According to r2SCAN, an Al substitutional on Ni (next to 9 Ni and 3 Pd) in PdNi5 (P-62m, no. 189) (on 1 of 30 sublattice sites) has a density of states within about 0.4 eV of the Fermi level of 1.291 states/eV per atom, a spin polarisation near the Fermi level of -75.74 %, a net spin moment of the cell of 21.26 μB and a largest spin moment on one atom of 0.788 μB.

At the WC level, iron digermanide (P4/mmm, no. 123) (AFM, alternating (110) planes) shows a density of states within about 0.4 eV of the Fermi level of 0.580 states/eV per atom and a largest spin moment on one atom of 0.000 μB. Measurements on FeGe2 (I4/mcm) find an ordered moment of 1 μB (for Fe, 4.2 K, approximate).

At the PBEsol level, Sr3Cr2O8 (C2, no. 5) shows a density of states within about 0.4 eV of the Fermi level of 0.382 states/eV per atom, a spin polarisation near the Fermi level of 97.91 %, a shear modulus (Hill average) of 37.64 GPa, a Young's modulus (Hill average) of 99.09 GPa, a largest spin moment on one atom of 0.766 μB and a Poisson's ratio (Hill average) of 0.316.

According to HSE06, Ti3MoCo2Si3 (Amm2) has a density of states within about 0.4 eV of the Fermi level of 0.350 states/eV per atom.

At the PBEsol level, CuNbMo14 (Cmmm, no. 65) (at 4 GPa) shows a density of states within about 0.4 eV of the Fermi level of 0.676 states/eV per atom.

At the OFR2 level, a La substitutional on Ba in Ba2Pd3Ga4Sn (C222, no. 21) (on 1 of 6 sublattice sites) shows a density of states within about 0.4 eV of the Fermi level of 0.535 states/eV per atom.

At the EV93 level, a neutral Ge monovacancy in Sr3AuIn3Ge2 (P31m, no. 157) (27-atom supercell) shows a density of states within about 0.4 eV of the Fermi level of 0.287 states/eV per atom.

At the optPBE-vdW level, Ag3Cu3Pt (Cmcm, no. 63) (ε_biax = +1% in the (100) plane) shows a density of states within about 0.4 eV of the Fermi level of 0.314 states/eV per atom, an energy relative to the unstrained cell of 1.425 meV/atom and a mean in-plane stress, positive in tension of 1.365 GPa.

According to OFR2, Si substituting for Sn in A15 Nb3Sn (Pm-3n) (1 in 8) has a density of states within about 0.4 eV of the Fermi level of 1.110 states/eV per atom.

At the PBEsol level, MoRu4Al3 (Cmmm, no. 65) (Cmmm-type order, 42% pairs of dissimilar atoms) (remark: doubtful: it relaxed to a cell whose proportions differ from the given one's by over 8%) shows a density of states within about 0.4 eV of the Fermi level of 0.402 states/eV per atom and an energy relative to the I4/mmm order of -2.153 meV/atom.

At the r2SCAN level, Ge substituting for Si in CoAl6Si2 (P-62m) (16.7% Ge) shows a density of states within about 0.4 eV of the Fermi level of 0.234 states/eV per atom.

According to r²SCAN+D3(BJ)-ATM, Mg2CdSc6In3 (C2/m, no. 12) has a density of states within about 0.4 eV of the Fermi level of 0.788 states/eV per atom.

At the r2SCAN level, an As substitutional on O in nickel rhodite (I4_1/amd, no. 141) (on 1 of 16 sublattice sites) (remark: doubtful: the average over energy may be far from the value at the Fermi level itself, and can even change the other way) shows a density of states within about 0.4 eV of the Fermi level of 0.275 states/eV per atom and a spin polarisation near the Fermi level of -13.12 %.

According to HSE06, an I substitutional on Te (4-fold site) in Sc3Te4 (Pbam, no. 55) (on 1 of 16 sublattice sites) has a density of states within about 0.4 eV of the Fermi level of 0.302 states/eV per atom.

At the HSE06 level, C15 NbCr2 shows a density of states within about 0.4 eV of the Fermi level of 0.661 states/eV per atom.

At the r2SCAN level, Hf substituting for Sc (next to 12 Al, 3 La and 1 Sc) in LaSc3Al8 (Cm) (1 in 9) shows a density of states within about 0.4 eV of the Fermi level of 0.514 states/eV per atom.

According to r2SCAN, Ga3B3As4Sb2 (P3m1, no. 156) (with the lattice vectors of Al3B3As4Sb2) has a density of states within about 0.4 eV of the Fermi level of 0.103 states/eV per atom.

According to HSE06, Rh2CdIn3 (Fmmm, no. 69) has a density of states within about 0.4 eV of the Fermi level of 0.350 states/eV per atom, a shear modulus (Hill average) of 49.50 GPa, a Young's modulus (Hill average) of 128.5 GPa, a highest zone-centre vibration of the computed cell of 232.5 cm⁻¹, an energy of mixing from RhIn2 and RhCd2 in the I4/mcm structure of -44.73 meV/atom and a Poisson's ratio (Hill average) of 0.298.

According to LAK, Ta2V2GeSi (P4mm) has a density of states within about 0.4 eV of the Fermi level of 0.500 states/eV per atom.

According to r2SCAN, a neutral Pd monovacancy (4-fold site) in YPd3Al2 (P6_3/mmc, no. 194) (36-atom supercell) has a density of states within about 0.4 eV of the Fermi level of 0.436 states/eV per atom.

According to PBEsol, a Hg substitutional on Ag (14-fold site) in Mg4Au2Ag3 (P-3m1, no. 164) (on 1 of 12 sublattice sites) (remark: doubtful) has a density of states within about 0.4 eV of the Fermi level of 0.262 states/eV per atom.

At the r2SCAN level, a neutral Y monovacancy (site 3 of 3) in Y5SiSe5 (P-1, no. 2) (33-atom supercell) (remark: doubtful: the average over energy may be far from the value at the Fermi level itself, and can even change the other way) shows a density of states within about 0.4 eV of the Fermi level of 0.110 states/eV per atom.

According to PBEsol, Y4Au3Zn (P4/mmm, no. 123) has a density of states within about 0.4 eV of the Fermi level of 0.703 states/eV per atom.

According to rev-vdW-DF2, a Bi substitutional on Ge in BaInAuGe2 (I4mm, no. 107) (on 1 of 10 sublattice sites) has a density of states within about 0.4 eV of the Fermi level of 0.359 states/eV per atom.